| Formula | Space group | Method | Remark | Result |
|---|---|---|---|---|
| Al₄Ba | I4/mmm | DFT-r2SCAN | - | total spin moment per formula unit 0.00 μB |
| rutile vanadium dioxide | - | DFT-HSE06 | - | total spin moment 1.00 μB/formula unit |
| Cr3Al8 | C2/m | DFT-r2SCAN | - | magnetic moment 0.00 μB per formula unit |
| NbZr₂C₃ | P6₃/mmc | DFT-PBEsol | - | net moment 0.00 μB per formula unit |
| HgTm | Pm3̄m | DFT-r2SCAN | 4f moments left out | net moment 0.00 μB/formula unit |
| NaCrAs | P4/nmm | DFT-PBE | - | magnetic moment per formula unit 0.00 μB |
| Sn₂PaGe | P4/mmm | DFT-r2SCAN | - | magnetic moment 0.00 μB per formula unit |
| Nb5GaGe3 | P63/mcm | DFT-r2SCAN | - | total magnetic moment per formula unit 0.00 μB |
| C₁₀H₁₈MnN₂O₈ | P2₁/c | r2SCAN+rVV10 | - | magnetic moment 0.00 μB/formula unit |
| B2 FeTi | - | PBE0 | - | magnetic moment 0.6 μB/formula unit |
| Cu₄V | C2/m | DFT-HSE06 | not the ground state | magnetic moment per formula unit 0.00 μB |
| Cr₃Sr₅O₁₂F | P2₁ | r2SCAN+U | - | net magnetic moment per formula unit 3.00 μB |
| Mn3AgZn4 | Cmmm | DFT-PBEsol | another spin order may be lower | net moment 8.78 μB per formula unit |
| 6H-boron nitride | - | r2SCAN+rVV10 | - | total spin moment per formula unit 0.00 μB |
| RuMn₂C₆As₆ | P3̄1m | LAK | another spin order may be lower | net magnetic moment 10.00 μB per formula unit |
| CrRu2Si | R-3m | DFT-PBEsol | - | magnetic moment 0.00 μB per formula unit |
| V₃O₄F₂ | Pmn2₁ | r2SCAN+U | - | net moment 5.00 μB/formula unit |
| Rh₂BaAs₂ | P3₂21 | DFT-r2SCAN | - | net magnetic moment 0.00 μB/formula unit |
| Rh₉Ba₂B₆ | P6/mmm | DFT-r2SCAN | - | total spin moment 0.00 μB per formula unit |
| BaAg2SnGe | I4mm | DFT-PBEsol | - | total magnetic moment 0.00 μB per formula unit |
| MnZn | Pm-3m | HSE03 | other calculations of this phase find no net moment | net magnetic moment 3.90 μB/formula unit |
| MnNiAl2 | P4/mmm | rev-vdW-DF2 | - | net magnetic moment 1.96 μB per formula unit |
| Co2VGe2 | I4/mmm | DFT-r2SCAN | another spin order may be lower | total magnetic moment 3.02 μB per formula unit |
| InCdHgNaTe₄ | I4̄ | DFT-r2SCAN | - | magnetic moment 0.00 μB/formula unit |